First-principles data

Compound  Space group  Method  Result
CdZnO2  P3m1  r2SCAN  unit cell volume 56.22 Å³; number of formula units Z 1
Br1 Ce1 Cl1 H1  P6₃mc, No. 186  r²SCAN+rVV10  volume of the unit cell (8 atoms) 185.9 Å³
Zr2GaB  R-3m  MACE-MPA-0 (machine-learned potential)  volume of the conventional unit cell (hexagonal axes) 213.1 Å³; number of formula units Z 3; volume per atom 17.76 Å³
Ag1 Au1 Rh2  P2/m, No. 10  revPBE  unit cell volume (Z = 1) 65.17 Å³; volume per atom 16.29 Å³